DFT results

Ba₂NiSbN in P4/mmm | r2SCAN+rVV10 | N_5d(E_F) of Ba in states/(eV·Ba atom) 0.14 | N_3d(E_F) of Ni in states/(eV·Ni atom) 0.59 | N_5s(E_F) of Sb in states/(eV·Sb atom) 0.011 | N_5p(E_F) of Sb in states/(eV·Sb atom) 0.26 | N_2p(E_F) of N in states/(eV·N atom) 0.37
rorisite (CaFCl), ε_biax = -2.4% in the (001) plane | PET-OMAD-S (machine-learned potential) | E(ε) − E(0) 5.098 meV/atom | average of the two in-plane principal stresses (tension taken as positive) -2.085 GPa
PbSnS3 in Pnma | a thermal average over PBEsol's bands (fitted to HSE06's, with spin-orbit coupling) | valence-band conductivity effective mass based on HSE06 bands 0.622 m_0
delafossite YCuO2 in R-3m | r²SCAN | vibrational Helmholtz energy A_vib at 50 K 56 meV/atom | vibrational Helmholtz energy A_vib at 100 K 53 meV/atom | vibrational Helmholtz energy A_vib at 200 K 40 meV/atom | vibrational Helmholtz energy A_vib at 298 K 19 meV/atom | vibrational Helmholtz energy A_vib at 600 K -84 meV/atom | vibrational Helmholtz energy A_vib at 1000 K -277 meV/atom